Simulation summary

| formula | symmetry | functional | average net Bader charge per Ag atom [e] | average net Bader charge per Ca atom [e] | average net Bader charge per La atom [e] | average net Bader charge per S atom [e] |
|---|---|---|---|---|---|---|
| CaLaAgS3 | Cmcm | r2SCAN | 0.20 | 1.57 | 1.88 | -1.22 |